First-principles data

GGA-PBEsol run on Gd-Au-Pb compound GdAu₂Pb (space group No. 225) finished: cell volume (16 atoms) = 353.0 Å³
r²SCAN+rVV10 run on Nb-In-Bi compound Nb₆InBi (space group No. 200) finished: unit cell volume (Z = 1) = 150.5 Å³
HSE run on La2Cd3Ga2 (space group C2/m) finished: unit cell volume (14 atoms) = 348.4 Å³
r²SCAN run on La-Hf-Ni compound LaHf₂Ni (space group No. 123) finished: cell volume = 85.50 Å³, number of atoms in the cell = 4
r²SCAN run on V₃Mn₅Si₁₆ (vanadium manganese silicide) (space group No. 12) finished: conventional cell volume = 563.5 Å³, number of atoms in the cell = 48
PET-MAD-S 1.6 (machine-learned potential) run on SnGe₅S₂Se₄ (space group No. 12) finished: unit-cell volume (Z = 2) = 562.0 Å³
PET-OMat-S (machine-learned potential) run on InGaAl₂N₄ (indium gallium aluminum nitride) (space group No. 166) finished: unit cell volume (hexagonal axes) = 237.2 Å³, number of formula units Z = 3
GGA-PBE run on Fe2Ti4Ge5 (space group Ibam) finished: unit-cell volume (44 atoms) = 656.0 Å³
r²SCAN run on Ta-Nb-Co-Al compound TaNb₂Co₂Al₇ (space group No. 8) finished: volume of the unit cell = 356.3 Å³, number of formula units Z = 2
GGA-PBEsol run on chalcopyrite MgSiP2 (space group I-42d) finished: volume of the conventional unit cell (16 atoms) = 331.3 Å³
r²SCAN run on Ba-Ir-Al compound BaIr₂Al₉ (space group No. 191) finished: unit cell volume (12 atoms) = 233.2 Å³, volume per atom = 19.43 Å³
MACE-MPA-0 (machine-learned potential) run on Pd-Mg-Zn compound PdMg₂Zn (space group No. 123) finished: conventional cell volume = 66.97 Å³, number of formula units Z = 1